Calculated properties

The (010) surface plane of orthorhombic PtPb₃ (Cmcm) was studied in PET-MAD, on a structure that it relaxed and DFT didn't, where its hydrogen adatom adsorption energy Ead predicted by an ML potential on its own relaxed structure equals 0.23 eV.